Computed values

We ran DFT-r2SCAN on hexagonal Nb$_{3}$AlC$_{2}$ in P6$_{3}$/mmc and found that its cell volume (12 atoms) is 161.2 Å³.

We ran SevenNet-0+D3(BJ) (machine-learned potential) on C32H26N2O4 in P-1 (remark: doubtful: it relaxed to a cell whose proportions differ from the given one's by over 8%) and found that its cell volume is 535.6 Å³ and its number of formula units Z is 1.

We ran DFT-PBEsol on CsRbAgSbCl6 in F-43m and found that its cell volume is 1169 Å³ and its number of formula units Z is 4.

We ran DFT-r2SCAN on tetragonal BeO in P4$_{2}$/mnm and found that its cell volume (8 atoms) is 56.88 Å³.

When rhombohedral NaNCO in R3m is calculated with DFT-PBE, the cell volume (hexagonal axes) is 181.5 Å³, the number of formula units Z is 3 and the volume per atom is 15.12 Å³.

When monoclinic TiNbRu$_{4}$Rh$_{2}$Al$_{4}$ in C2/m is calculated with MS-PBEl, the cell volume (24 atoms) is 335.1 Å³ and the volume per atom is 13.96 Å³.

When orthorhombic KTaN$_{2}$ in P2$_{1}$2$_{1}$2$_{1}$ is calculated with r2SCAN+rVV10, the cell volume (Z = 4) is 291.4 Å³.

We ran r2SCANh on Mg2InPN4 in Pmn21 and found that its cell volume is 189.1 Å³ and its number of formula units Z is 2.

When tetragonal Ruddlesden-Popper Sr$_{3}$Hf$_{2}$O$_{7}$ in I4/mmm is calculated with DFT-PBE, the cell volume (Z = 2) is 358.7 Å³.

When Pb2SnGe in P-4m2 is calculated with PET-OMAD-S (machine-learned potential), the cell volume is 139.2 Å³, the number of formula units Z is 1 and the volume per atom is 34.80 Å³.

We ran DFT-r2SCAN on hexagonal TiPtGe in P-62m and found that its cell volume is 141.0 Å³ and its number of atoms in the cell is 9.

When cadmium dolomite (CdMgC$_{2}$O$_{6}$) is calculated with DFT-r2SCAN, the cell volume (hexagonal axes) is 308.9 Å³ and the number of formula units Z is 3.

When tetragonal Y$_{3}$Pd$_{2}$Ga in P4/mmm is calculated with DFT-r2SCAN, the cell volume (6 atoms) is 131.6 Å³.

When Bi2SiO5 in Cmc21 is calculated with r2SCAN+rVV10, the cell volume (32 atoms) is 438.4 Å³ and the volume per atom is 13.70 Å³.

When monoclinic W$_{7}$Mo in C2/m is calculated with DFT-r2SCAN, the cell volume is 253.9 Å³ and the number of atoms in the cell is 16.

We ran SCAN on trigonal B$_{4}$NP$_{2}$As in P3m1 and found that its cell volume is 85.75 Å³, its number of atoms in the cell is 8 and its volume per atom is 10.72 Å³.